According to MS0, La3ZnCdSn2 (Imm2) has a density of states within about 0.4 eV of the Fermi energy of 0.806 states/eV per atom. At the DFT-PBEsol level, a silicon substitutional on antimony (8-fold site) in orthorhombic CaZn<sub>2</sub>Sb<sub>2</sub> (Amm2, #38) (1 in 12) shows a density of states within about 0.4 eV of the Fermi energy of 0.204 states/eV per atom. According to DFT-r2SCAN, monoclinic V<sub>4</sub>CuAgGa<sub>2</sub> (Pm, #6) has a density of states within about 0.4 eV of the Fermi energy of 0.660 states/eV per atom, a Hill shear modulus of 58.43 GPa, a Hill-averaged Young's modulus of 155.4 GPa, a ΔE<sub>mix</sub> vs. P21/m V<sub>2</sub>CuGa and P21/m V<sub>2</sub>AgGa of 13.14 meV per atom, a Poisson's ratio (Voigt–Reuss–Hill average) of 0.330 and a speed of sound (longitudinal, polycrystalline) of 5.482 km/s. According to DFT-HSE06, tetragonal Fe<sub>2</sub>AlSi (P4/mmm, #123) has a density of states within about 0.4 eV of the Fermi energy of 0.302 states/eV per atom. According to rMS-RPBEl, trigonal GeSi<sub>3</sub>C<sub>3</sub>Sn (P3m1, #156) (-3% uniaxial strain along [0001]) has a density of states within about 0.4 eV of the Fermi energy of 0.107 states/eV per atom and a tension-positive uniaxial stress of -9.938 GPa. According to vdW-DF3-opt2, orthorhombic Pd<sub>6</sub>MgIn (Cmmm, #65) has a density of states within about 0.4 eV of the Fermi energy of 0.752 states/eV per atom. According to TPSS, monoclinic Zr<sub>2</sub>NbSnS<sub>8</sub> (P2/m, #10) has a density of states within about 0.4 eV of the Fermi energy of 0.278 states/eV per atom. At the DFT-r2SCAN level, Al8SiCN4S2 (Amm2) shows a density of states within about 0.4 eV of the Fermi energy of 0.101 states/eV per atom. At the AM05 level, Heusler TiFe<sub>2</sub>Al shows a density of states within about 0.4 eV of the Fermi energy of 0.931 states/eV per atom, a spin polarization near the Fermi level of -51.17 % and a highest spin magnetic moment among all atomic sites of 0.584 μB. According to DFT-r2SCAN, trigonal GeSn<sub>2</sub> (P3m1, #156) (+4.5% uniaxial strain along [0001]) has a density of states within about 0.4 eV of the Fermi energy of 0.143 states/eV per atom, a strain-induced change in total energy of 16.45 meV per atom and a tension-positive uniaxial stress of 3.580 GPa. At the DFT-PBEsol level, Au7ZnIn2Sb2 (Fmmm) (remark: doubtful: it relaxed to a cell whose proportions differ from the given one's by over 8%) shows a density of states within about 0.4 eV of the Fermi energy of 0.357 states/eV per atom. According to DFT-PBEsol, hexagonal YSiGe (P-6m2, #187) (P-6m2 order with 33% unlike pairs) (remark: doubtful) has a density of states within about 0.4 eV of the Fermi energy of 0.536 states/eV per atom.